First-principles data

Formula, Space group, Theory, Result
RhGd2LiO6, P2_1/c, r2SCAN, electric field gradient V_zz at Li -0.12 ×10²¹ V/m²; (V_xx − V_yy)/V_zz at the Li site 0.91; magnitude of C_Q(Li) 0.112 MHz; highest NQR transition frequency for Li 0.063 MHz; electric field gradient V_zz at Gd -13.1 ×10²¹ V/m²; (V_xx − V_yy)/V_zz at the Gd site 0.40
GaKCl3, P2_1/c, r2SCAN+rVV10, electric field gradient V_zz at K 1.16 ×10²¹ V/m²; (V_xx − V_yy)/V_zz at the K site 0.99; magnitude of C_Q(K) 1.68 MHz; highest NQR transition frequency for K 0.970 MHz; electric field gradient V_zz at Ga -9.53 ×10²¹ V/m²; (V_xx − V_yy)/V_zz at the Ga site 0.25
Ti3PtN2, P6_3/mmc, r2SCAN, electric field gradient V_zz at N 0.10 ×10²¹ V/m²; (V_xx − V_yy)/V_zz at the N site 0.00; magnitude of C_Q(N) 0.050 MHz; highest NQR transition frequency for N 0.037 MHz
AlBa6Sb2, P-62m, r2SCAN+rVV10, electric field gradient V_zz at Al -2.43 ×10²¹ V/m²; (V_xx − V_yy)/V_zz at the Al site 0.00; magnitude of C_Q(Al) 8.61 MHz; highest NQR transition frequency for Al 2.58 MHz; electric field gradient V_zz at Sb 3.42 ×10²¹ V/m²; (V_xx − V_yy)/V_zz at the Sb site 0.00
Au2Ba2Sb, C2/m, r2SCAN+rVV10, electric field gradient V_zz at Sb -19.3 ×10²¹ V/m²; (V_xx − V_yy)/V_zz at the Sb site 0.29; magnitude of C_Q(Sb) 254 MHz; highest NQR transition frequency for Sb 75.0 MHz
Sr2Fe2F10·H2O, Cmce, r2SCAN+U, electric field gradient V_zz at O -12.9 ×10²¹ V/m²; (V_xx − V_yy)/V_zz at the O site 0.65; magnitude of C_Q(O) 8.01 MHz; highest NQR transition frequency for O 2.24 MHz; electric field gradient V_zz at H 3.20 ×10²¹ V/m²; (V_xx − V_yy)/V_zz at the H site 0.13
Ga3NaO2F6, P-3m1, r2SCAN, electric field gradient V_zz at F -7.99 ×10²¹ V/m²; (V_xx − V_yy)/V_zz at the F site 0.62
MoAs2O7, P2_1/c, r2SCAN+U+rVV10, electric field gradient V_zz at Mo -9.36 ×10²¹ V/m²; (V_xx − V_yy)/V_zz at the Mo site 0.19; magnitude of C_Q(Mo) 4.98 MHz; highest NQR transition frequency for Mo 1.48 MHz
InHg2TlCl4, P1, r2SCAN+rVV10, electric field gradient V_zz at Tl -12.4 ×10²¹ V/m²; (V_xx − V_yy)/V_zz at the Tl site 0.62; electric field gradient V_zz at In 5.61 ×10²¹ V/m²; (V_xx − V_yy)/V_zz at the In site 0.65; magnitude of C_Q(In) 105 MHz; highest NQR transition frequency for In 16.8 MHz
Ti2AgTe4, P2/m, r2SCAN+rVV10, electric field gradient V_zz at Ag -1.69 ×10²¹ V/m²; (V_xx − V_yy)/V_zz at the Ag site 0.95
In3RhSc3Ge2, P-62m, r2SCAN, electric field gradient V_zz at Sc -1.18 ×10²¹ V/m²; (V_xx − V_yy)/V_zz at the Sc site 0.76; magnitude of C_Q(Sc) 6.26 MHz; highest NQR transition frequency for Sc 1.26 MHz; electric field gradient V_zz at Rh 2.71 ×10²¹ V/m²; (V_xx − V_yy)/V_zz at the Rh site 0.00
AlFe5Si4, P4/mmm, r2SCAN, electric field gradient V_zz at Al 0.84 ×10²¹ V/m²; (V_xx − V_yy)/V_zz at the Al site 0.00; magnitude of C_Q(Al) 2.98 MHz; highest NQR transition frequency for Al 0.893 MHz
OsHfGe, P-62m, r2SCAN, electric field gradient V_zz at Hf -9.00 ×10²¹ V/m²; magnitude of C_Q(Hf) 733 MHz; highest NQR transition frequency for Hf 156 MHz
GaZn2Sc, Cmcm, r2SCAN, electric field gradient V_zz at Ga -2.83 ×10²¹ V/m²; (V_xx − V_yy)/V_zz at the Ga site 0.76; magnitude of C_Q(Ga) 11.7 MHz; highest NQR transition frequency for Ga 6.39 MHz
VIn2Br4, Pbam, r2SCAN+U+rVV10, electric field gradient V_zz at In 2.45 ×10²¹ V/m²; (V_xx − V_yy)/V_zz at the In site 0.48; magnitude of C_Q(In) 45.7 MHz; highest NQR transition frequency for In 7.47 MHz; electric field gradient V_zz at V -0.93 ×10²¹ V/m²; (V_xx − V_yy)/V_zz at the V site 0.82
TcCoO4Br, P-1, r2SCAN+U+rVV10, electric field gradient V_zz at Co -7.82 ×10²¹ V/m²; (V_xx − V_yy)/V_zz at the Co site 0.51; magnitude of C_Q(Co) 79.4 MHz; highest NQR transition frequency for Co 16.6 MHz; electric field gradient V_zz at Tc -2.96 ×10²¹ V/m²; (V_xx − V_yy)/V_zz at the Tc site 0.53
orthorhombic neodymium cobaltate, -, r2SCAN+U, electric field gradient V_zz at Co -0.54 ×10²¹ V/m²; (V_xx − V_yy)/V_zz at the Co site 0.40; magnitude of C_Q(Co) 5.46 MHz; highest NQR transition frequency for Co 1.15 MHz
Zn2Au5Ba5, C2/m, r2SCAN, electric field gradient V_zz at Zn 6.18 ×10²¹ V/m²; (V_xx − V_yy)/V_zz at the Zn site 0.15; magnitude of C_Q(Zn) 18.2 MHz; highest NQR transition frequency for Zn 5.44 MHz
Ti2As, Pnma, r2SCAN, electric field gradient V_zz at As 6.17 ×10²¹ V/m²; (V_xx − V_yy)/V_zz at the As site 0.30; magnitude of C_Q(As) 46.4 MHz; highest NQR transition frequency for As 23.6 MHz
Ni2CoLa, R3m, r2SCAN, electric field gradient V_zz at La -11.8 ×10²¹ V/m²; (V_xx − V_yy)/V_zz at the La site 0.00; magnitude of C_Q(La) 59.0 MHz; highest NQR transition frequency for La 12.6 MHz; electric field gradient V_zz at Co 8.32 ×10²¹ V/m²; (V_xx − V_yy)/V_zz at the Co site 0.00
RhNi4La2Si3, P-4m2, r2SCAN, electric field gradient V_zz at La -2.56 ×10²¹ V/m²; (V_xx − V_yy)/V_zz at the La site 0.31; magnitude of C_Q(La) 12.7 MHz; highest NQR transition frequency for La 2.70 MHz; electric field gradient V_zz at Rh 1.42 ×10²¹ V/m²; (V_xx − V_yy)/V_zz at the Rh site 0.00
Ba8Te4Se3S, R-3m, r2SCAN+rVV10, electric field gradient V_zz at Se -1.45 ×10²¹ V/m²; (V_xx − V_yy)/V_zz at the Se site 0.37; electric field gradient V_zz at S -0.57 ×10²¹ V/m²; (V_xx − V_yy)/V_zz at the S site 0.00; magnitude of C_Q(S) 0.955 MHz; highest NQR transition frequency for S 0.477 MHz
NiTlRbCl6, P312, r2SCAN+U+rVV10, electric field gradient V_zz at Rb -3.38 ×10²¹ V/m²; (V_xx − V_yy)/V_zz at the Rb site 0.00; magnitude of C_Q(Rb) 10.9 MHz; highest NQR transition frequency for Rb 5.46 MHz; electric field gradient V_zz at Tl 3.54 ×10²¹ V/m²; (V_xx − V_yy)/V_zz at the Tl site 0.00
TaSb2, C2/m, r2SCAN, electric field gradient V_zz at Ta -17.8 ×10²¹ V/m²; (V_xx − V_yy)/V_zz at the Ta site 0.31; magnitude of C_Q(Ta) 1362 MHz; highest NQR transition frequency for Ta 289 MHz